- Cd3BeTe4 (I-42m): TASK computed E$_g$^dir − E$_g$ (TASK) 0.00 eV